First-principles data

CuSbS (space group Pnma); r2SCAN; second-order elastic constant C11 110 GPa; second-order elastic constant C12 27.5 GPa; second-order elastic constant C13 52.9 GPa; second-order elastic constant C22 114 GPa; second-order elastic constant C23 48.9 GPa; second-order elastic constant C33 86.0 GPa